DFT results

| compound | symmetry | method | result |
|---|---|---|---|
| monoclinic SbAsO4 | P2_1/m | DFT-PBEsol | volume of the unit cell 179.8 Å³; number of atoms in the cell 12; volume per atom 14.98 Å³ |
| trigonal chromia | P321 | r²SCAN+U | volume of the unit cell 388.0 Å³; number of formula units Z 8 |